First-principles data

Compound	Symmetry	Theory	Energy above the convex hull [meV/atom]	Cohesive energy Ec [eV/atom]	ρ [g/cm³]
AgRb5As2	P63/mmc	r2SCAN+rVV10	6	2.12	3.74